Computed values

bixbyite In2O3 (space group Ia-3), Ge on In's site next to N on O's site
functional: hybrid DFT (HSE06)
E_bind (Fermi level in the middle of the gap, positive = bound): 0.42 eV
E_bind (Fermi level at the conduction band minimum, positive = bound): 0.60 eV
E_bind (neutral pair from neutral constituents, positive = bound): 1.28 eV

Ga4BP5 (space group I-4m2)
functional: LAK
formation energy per atom: -0.4 eV atom⁻¹

Ga5 La3 O12 (space group No. 230), (110) slab
functional: DFT (r2SCAN)
surface energy σ: 1.2 J/m2

hexagonal ZrO (space group No. 189), n-type carriers
functional: r²SCAN+SOC
remark: The undoped crystal's own electrons and holes change the coefficient by 10 μV/K or more up to 10²⁰ per cm³ at 300 K, up to 10²⁰ at 600 K and up to 10²⁰ at 900 K, and the second set's often at heavier doping and lower temperature too. Those values, of which some even have their sign reversed, hang on the overlap, and on giving electrons and holes the same relaxation time. r2SCAN can close a real gap. HSE06 gives these bands no gap
300 K Seebeck coefficient when doped to 1e+18 carriers per cubic centimeter: 9 μV K⁻¹
300 K Seebeck coefficient when doped to 1e+19 carriers per cubic centimeter: 8 μV K⁻¹
300 K Seebeck coefficient when doped to 1e+20 carriers per cubic centimeter: -13 μV K⁻¹
300 K Seebeck coefficient when doped to 1e+21 carriers per cubic centimeter: -47 μV K⁻¹

LiCuGa2Se3S (space group P1)
functional: DFT (r2SCAN)
m_e*: 0.18 mₑ

Gd2 O7 V2 (space group No. 227), (331) slab, O termination above O and Gd3VO4 and, on the other side, 2 O termination above O
functional: DFT (r2SCAN)
mean E_surf: 0.97 J/m2
half the trace of the mean surface stress tensor (tensile positive): 0.8 N/m

Ge1 Si4 Sn3 (space group No. 25)
functional: DFT-PBEsol
B_0: 65 GPa

Ni1 Se2 Te1 (space group No. 1)
functional: DFT (r2SCAN)
magnetic moment: 0.0 μ_B/atom

Ag2 Mg5 Y1 (space group No. 71)
functional: DFT (r2SCAN)
elastic stiffness C44: 36.6 GPa
elastic stiffness C55: 40.4 GPa
elastic stiffness C66: 39.6 GPa

Hf4 Pd1 Pt1 (space group No. 123), ε_[001] = -2.4%, uniaxial
functional: DFT (r2SCAN)
lattice parameter a: 3.316 Å
unit-cell edge length c: 10.43 Å
volumetric mass density: 14.70 g/cm³
mean NN distance: 2.865 Å
minimum first-shell distance around Pd: 2.872 Å
longest Pd bond length in the first coordination shell: 2.872 Å

C8H22MnSi2 (space group No. 2)
functional: r²SCAN+rVV10
hydrostatic pressure coefficient of the energy gap: -92.8 meV/GPa
calculated volume deformation potential of the band gap a_V: 1.05 eV
calculated change in the smallest direct energy gap per unit volumetric strain: 1.03 eV
normalized volume derivative of the magnetic moment, (V/M)(dM/dV): 0.11
inverse volume compressibility: 11.3 GPa

Al1 Au3 Zn1 (space group No. 63)
functional: DFT (r2SCAN)
bare plasma frequency ω_pl: 7.92 eV
rms electron group velocity at E_F: 13.3 ×10⁵ m/s
ρλ: 10.6 ×10⁻¹⁶ Ω m²
smallest principal plasma frequency: 7.82 eV
ω_p,max: 7.98 eV
electrical resistivity times electron mean free path (ρ·λ) for transport along the best axis: 10.4 ×10⁻¹⁶ Ω m²